Calculated properties

r2SCAN+rVV10 predicts that tetragonal Ni3Cu intermetallic (#139) has a total magnetic moment of 1.89 μB per formula unit.
AM05 predicts that FeTa2O6 (P42/mnm) (remark: other calculations of this phase find no net moment) has a total magnetic moment of 4.00 μB per formula unit.
r2SCAN meta-GGA gives tetragonal RbY2H6 (rubidium yttrium hydride) (#139) a total magnetic moment of 0.00 μB per formula unit.
r2SCAN meta-GGA predicts that ordered inverse spinel Mg2SnO4 (#91) has a total magnetic moment of 0.00 μB per formula unit.
LAK predicts that Mn2As (P4/nmm) (remark: other calculations of this phase find no net moment) has a total magnetic moment of 7.61 μB per formula unit.
DFT (PBEsol) gives OsO2 (P21/c) a total magnetic moment of 0.00 μB per formula unit.
r2SCAN+U gives orthorhombic BaLa2CoO5 (barium lanthanum cobalt oxide) (#71) a total magnetic moment of 0.00 μB per formula unit.
rVV10 predicts that SnPt2ReS8 (Cm) (remark: another spin order may be lower) has a total magnetic moment of 0.62 μB per formula unit.
HSEsol gives tetragonal RbAuBrCl2 (#139) a total magnetic moment of 0.00 μB per formula unit.
r2SCAN meta-GGA gives tetragonal V5Mn3 intermetallic (#123) a total magnetic moment of 0.02 μB per formula unit.
DFT (PBE) gives KNi4H2Se2 (Cmmm) a total magnetic moment of 0.00 μB per formula unit.
r2SCAN meta-GGA predicts that triclinic V4MoO13 (vanadium molybdenum oxide) (#1) has a total magnetic moment of 0.00 μB per formula unit.
r2SCAN meta-GGA predicts that tetragonal Cu2AlBS4 (#121) has a total magnetic moment of 0.00 μB per formula unit.
HSE06 hybrid DFT gives NaCl-type NpN (remark: doubtful: the cells may be in different spin or electronic states, so their differences needn't come from the stated change; another spin order may be lower) a total magnetic moment of 3.45 μB per formula unit.
r2SCAN meta-GGA gives Ti2Pd3In2 (R-3m) a total magnetic moment of 0.00 μB per formula unit.
DFT-LDA gives tetragonal BaMnGe (barium manganese germanide) (#129) a total magnetic moment of 0.00 μB per formula unit.
optB86b-vdW predicts that SrIn2I8 (C2/m) has a total magnetic moment of 0.00 μB per formula unit.
r2SCAN+rVV10 predicts that rhombohedral CaAg4Br8 (calcium silver bromide) (#166) has a total magnetic moment of 1.99 μB per formula unit.
r2SCAN+rVV10 predicts that tetragonal RbNbO2S (#99) has a total magnetic moment of 0.00 μB per formula unit.
r2SCAN meta-GGA predicts that La47Ni15InN (Cm) (remark: the magnetic order is undecided) has a total magnetic moment of 1.65 μB per formula unit.
r2SCAN meta-GGA predicts that rhombohedral NiCo3Sn6Te6 (nickel cobalt tin telluride) (#148) (remark: the magnetic order is undecided) has a total magnetic moment of 1.0 μB per formula unit.
DFT (PBEsol) predicts that monoclinic BaCuB2O5 (#5) (remark: in its own antiferromagnetic order) has a total magnetic moment of 0.00 μB per formula unit.
r2SCAN+rVV10 gives monoclinic Cs3FeO3 (cesium iron oxide) (#12) a total magnetic moment of 0.00 μB per formula unit.
r2SCAN+U predicts that cubic Sr3Fe2Si3O12 (#230) has a total magnetic moment of 0.00 μB per formula unit.
HSE06 hybrid DFT gives rhombohedral NaRuBiSbO6 (#146) (remark: another spin order may be lower) a total magnetic moment of 1.0 μB per formula unit.
r2SCAN meta-GGA predicts that tetragonal Hf4Ni15Sn intermetallic (#123) has a total magnetic moment of 0.00 μB per formula unit.
r2SCAN+U gives orthorhombic Ti2WO6 (titanium tungsten oxide) (#31) a total magnetic moment of 0.00 μB per formula unit.
r2SCAN+rVV10 gives rhombohedral K4CeU3S8 (potassium cerium uranium sulfide) (#166) a total magnetic moment of 10.00 μB per formula unit.
r2SCAN+rVV10 gives tetragonal La4Cu2O (lanthanum copper oxide) (#139) a total magnetic moment of 0.00 μB per formula unit.
vdW-DF2 gives tetragonal SrHfCoAs2 (strontium hafnium cobalt arsenide) (#119) (remark: another spin order may be lower) a total magnetic moment of 1.00 μB per formula unit.
r2SCAN+rVV10 predicts that rhombohedral HfP2S6 (#146) has a total magnetic moment of 0.00 μB per formula unit.
r2SCAN+U gives Cs2KMnF6 (I4/mmm) (remark: the magnetic order is undecided) a total magnetic moment of 4.0 μB per formula unit.